## CaY2InO (P4/mmm, No. 123)
r²SCAN results
ε_2^inter(3 eV): 9.2
ε_2^inter(5 eV): 6.0

## Ag2TeSe (Cm, No. 8)
r2SCAN+rVV10 results
calculated E_gap: 0.0 eV

## NiPt (P2/m, No. 10)
r²SCAN results
Fermi-level density of states: 0.58 per eV per atom

## La2PdPt3Al2 (P3m1)
r²SCAN results
bare conduction-electron plasma energy E_p: 4.45 eV
lowest bare plasma energy over all polarisations: 3.77 eV
lowest plasmon energy: 12.39 eV
localised surface plasmon Q factor (−ε_1/ε_2) for 633 nm light: 0.32
solar energy absorption of an opaque layer: 41 %
luminous transmittance of a 10 nm thick film: 43 %

## Mg6SnAl (P4/mmm, No. 123)
M06-SX results
remark: doubtful: the k-mesh, or the interpolation on it, may be too coarse
mean density of states in a window of roughly ±0.2 eV centred on E_F: 0.319 states/eV per atom

## Rb2TcBr6 (Fm-3m, No. 225)
r2SCAN+rVV10 results
largest sphere-integrated spin magnetic moment: 2.20 μB

## BaZnOS (010) [Cmcm] on BaTiO3 (100) [Amm2]
r2SCAN+rVV10 with HSE06 band edges results
valence band offset of BaZnOS with respect to BaTiO3: 0.864 eV
conduction band offset of BaZnOS with respect to BaTiO3: 0.727 eV

## TiN (001)/LaPO4 (010)
r2SCAN+rVV10 with HSE06 band edges results
φ_Bn: 2.33 eV

## SrCa2Fe6As6 (C2/m)
r²SCAN results
B_0: 62 GPa

## wurtsalt ZnZrN2
HSE06+BSE results
real part of the complex refractive index at 589 nm with excitonic effects: 3.030

## a-B:H (72 at.% B and 28 at.% H, ρ = 2.080 g/cm³)
r2SCAN+rVV10 results
remark: a learned potential made the glass
Young modulus: 240 GPa
mean number of nearest neighbours: 6.21
average bond length d_avg: 1.763 Å
formation energy E_f: 0.127 eV atom⁻¹
p: 13 GPa

## monoclinic potassium ytterbium tungstate
BEEF-vdW results
formation energy per atom: -2.4 eV atom⁻¹

## Cs2TcOF5 (I4mm, No. 107)
r2SCAN shifted to the HSE06 gap results
n_o(589 nm): 1.63
refractive index n in the crystallographic c direction at λ = 589 nm: 1.70

## SnBr2 (tin(II) bromide) (P-3m1, No. 164), 2D sheet, 1 monolayer
rev-vdW-DF2 results
cleavage energy: 0.2 J/m2

## Cs8Cd7In8RuF48 (Cm, No. 8)
r²SCAN results
volume: 18 Å³ per atom

## IrBiAs (P21/c)
r2SCAN shifted to the HSE06 gap + SOC results
refractive index n_b at 589 nm: 4.25
principal refractive index at 589 nm (48° from a): 4.39
RI at 589 nm (24° from the c axis): 5.00

## Li2S2O6·2H2O (Pnma, No. 62)
r2SCAN+rVV10 results
shear modulus: 22.7 GPa
Young modulus: 55.4 GPa
Poisson's ratio σ: 0.22
density ρ: 2.32 g/cm³
bulk modulus −V(∂P/∂V): 32.6 GPa
A^U: 0.31
lab value: Li2S2O6(H2O)2 (phase not stated): density = 2.158 g/cm³

## In4Al2P5Sb (P1, No. 1)
HSE06 results
calculated largest energy gap near the Fermi level: 1.333 eV
calculated highest occupied to lowest unoccupied eigenvalue gap: 1.333 eV

## Ca2LaAgSe4 (P2/m, No. 10)
r2SCAN+rVV10 results
stiffness coefficient c11: 87.1 GPa
stiffness coefficient c12: 34.4 GPa
stiffness coefficient c13: 45.0 GPa
stiffness coefficient c22: 99.0 GPa
stiffness coefficient c23: 39.9 GPa
stiffness coefficient c33: 92.4 GPa

## Cu2O2F (I4/mmm, No. 139)
r²SCAN results
nearest-neighbour Cu–F distance: 1.92 Å
nearest-neighbour Cu–O distance: 1.94 Å

## InGaAl2Sb4 (P-42m), neutral Sb vacancy, 32-atom cell
r2SCAN+SOC results
mean density of states in a window of roughly ±0.4 eV centred on E_F: 0.367 states/eV per atom

## Ag2CuInS4 (I-4), at 300 K
r²SCAN results
remark: metallic, and in good metals electrons carry most of the heat; the lattice part leaves out scattering by electrons, so may be too high
a-axis lattice thermal conductivity of a single 100 nm grain: 1.7 W/m-K
lattice thermal conductivity along the b axis within a single 100 nm grain: 1.7 W/m-K
single-grain lattice thermal conductivity κ_l (c axis, 100 nm grain): 1.6 W/m-K

## NbWS2Se2 (Cm, No. 8), neutral S-on-Se antisite defect (site 1 of 4), 24 atoms/cell
HSE06+D3(BJ) results
mean density of states in a window of roughly ±0.4 eV centred on E_F: 0.295 states/eV per atom

## BaLa6In (P4/mmm)
r²SCAN results
density ρ: 6.04 g/cm³
cohesive energy of the solid: 3.65 eV atom⁻¹
DOS at the Fermi level: 0.966 per eV per atom